DFT results

formula, symmetry, method, result
RuRh2Pd, R-3m, DFT-PBEsol, unit-cell volume (hexagonal axes) 164.5 Å³; number of atoms in the cell 12
Ba2CaPt7B2, "R-3m, no. 166", DFT-r2SCAN, unit-cell volume (hexagonal axes) 642.6 Å³; number of atoms in the cell 36
Cd4SSeTe2, Pm, DFT (LDA), unit-cell volume 233.6 Å³; number of formula units Z 1; volume per atom 29.20 Å³
Ga4PbSb2Te, "I-42m, no. 121", HSE06+D3, unit-cell volume 458.4 Å³; number of formula units Z 2
Tc, P63/mmc, DFT-r2SCAN, unit-cell volume 56.84 Å³; number of atoms in the cell 4
CoVWN4, "P2/m, no. 10", DFT-r2SCAN, unit-cell volume 72.94 Å³; number of atoms in the cell 7
V7Ru, "Im-3m, no. 229", DFT-r2SCAN, unit-cell volume (Z = 2) 210.9 Å³; volume per atom 13.18 Å³
SbSeO, "I4/mmm, no. 139", SevenNet-0 (machine-learned potential), unit-cell volume (12 atoms) 234.9 Å³
Ba9Nb2O(CN2)N8, "P-1, no. 2", DFT-r2SCAN, unit-cell volume (46 atoms) 946.7 Å³; volume per atom 20.58 Å³
Ag4Al, "Immm, no. 71", DFT-PBEsol, unit-cell volume (Z = 2) 163.3 Å³; volume per atom 16.33 Å³
LiTl2InF6, "Fm-3m, no. 225", r²SCAN+rVV10, unit-cell volume 576.4 Å³; number of atoms in the cell 40
Ba8LaYO10, "P4, no. 75", DFT-r2SCAN, unit-cell volume 398.7 Å³; number of atoms in the cell 20
Mg2CuZnO4, P4mm, MACE-MPA-0 (machine-learned potential), unit-cell volume (Z = 1) 78.60 Å³
Sc6P5S, C2/m, DFT-r2SCAN, unit-cell volume 446.9 Å³; number of formula units Z 2
HfZr2S3Se3, "R3, no. 146", DFT (LDA), unit-cell volume (hexagonal axes) 596.7 Å³; number of atoms in the cell 27
NaIrS2, "P-3m1, no. 164", TM, unit-cell volume (Z = 1) 70.66 Å³; volume per atom 17.67 Å³
SrRu2O6, "P63/mcm, no. 193", DFT-PBEsol, unit-cell volume (18 atoms) 243.1 Å³
Ca3NSb, "Pm-3m, no. 221", DFT-r2SCAN, unit-cell volume (5 atoms) 114.8 Å³; volume per atom 22.95 Å³
cubic Laves phase ZrV2, -, DFT-HSE06, unit-cell volume (Z = 8) 423.8 Å³; volume per atom 17.66 Å³
Hf2Nb2C3, "C2/m, no. 12", DFT-r2SCAN, unit-cell volume 188.0 Å³; number of atoms in the cell 14
NaLiY2O4, "Pmma, no. 51", DFT-r2SCAN, unit-cell volume 209.8 Å³; number of formula units Z 2
barium zirconium borate, "R-3c, no. 167", r²SCAN+rVV10, "unit-cell volume (hexagonal axes, 60 atoms) 778.2 Å³"
InGaAl2N4, Cm, PET-OMAD-S+D3(BJ) (machine-learned potential), unit-cell volume 186.6 Å³; number of formula units Z 2
ScRu3C, "Pm-3m, no. 221", MACE-MPA-0 (machine-learned potential), unit-cell volume (Z = 1) 67.93 Å³; volume per atom 13.59 Å³